compound & space group & case & theory & remark & result \\
\hline
SrGa2Te4 & Cccm & - & r2SCAN+rVV10 & - & modulus of rigidity (G) 18 GPa; Young's modulus 44 GPa \\
CdMgO$_2$ & #166 & Mg$_{i}$ defect & r2SCAN with HSE06 band edges & further charges may be stable & zero-phonon line (ZPL) for hole capture at q = +1 2.75 eV; Franck–Condon shift for hole capture at charge +1 0.69 eV; PL peak position for radiative hole capture by the +1 charge state 2.06 eV; full width at half maximum of the emission band at room temperature for hole capture at charge +1 0.56 eV \\
Al$_7$Ir$_5$Ca$_6$ & #193 & - & r2SCAN meta-GGA & - & volume-normalised absorption cross-section of a small spherical particle in water over 400–700 nm 17 μm²/μm³; volume-normalised absorption cross-section of a small spherical particle in water over 700–1350 nm 7.3 μm²/μm³ \\
ZnTe & - & Ti$_{Zn}$ defect & r2SCAN+rVV10 with HSE06 band edges & - & zero-phonon line for electron capture in charge state +1 1.55 eV; reorganisation energy λ for electron capture by a centre of charge +1 0.15 eV; mean energy of the phonons coupled to electron capture by a center of charge +1 21 meV; lower bound to the Huang-Rhys S factor for electron capture at a centre in charge state +1 7.1; classical energy barrier to non-radiative electron capture by the defect in charge state +1 3.26 eV; luminescence peak if a centre of charge +1 captures an electron radiatively 1.40 eV \\
Cu$_4$Pd$_3$Ni & #123 & - & r2SCAN meta-GGA & - & volume-normalised absorption cross-section of a small spherical particle in water over 400–700 nm 19 μm²/μm³; volume-normalised absorption cross-section of a small spherical particle in water over 700–1350 nm 4.4 μm²/μm³ \\
KLiPuBr5 & C2/c & - & r2SCAN+U & - & net spin moment 0.62 μB/atom \\
FeV$_3$Sb$_2$P$_6$O$_{24}$ & #1 & - & r2SCAN+U shifted to the HSE06 gap & - & RI at 589 nm (vibration direction 40° from b) 1.84; n(589 nm) at 9° from the a axis 1.86; n(589 nm) nearly ⊥ ab 1.95 \\
ScYAsTe & #160 & - & HSE06 hybrid DFT & - & lowest q = 0 optical phonon frequency ν$_{opt}$ (minus sign if imaginary) 114.8 cm-1 \\
Sn$_5$Ge$_{10}$Pb & #156 & - & MACE-MPA-0 (machine-learned potential) & - & V/N 28.0 A^3/atom \\
WCa$_3$O$_6$ & #146 & - & r2SCAN meta-GGA & - & computed minimum direct band gap 3.98 eV \\
Cu2CmO4 & I41/a & - & r2SCAN+U & - & absolute local spin moment on curium including SOC 6.23 Bohr magnetons \\
Ge(110) contacted by PdCoO$_2$ & - & - & r2SCAN meta-GGA & - & interfacial energy σ -1.53 J/m² \\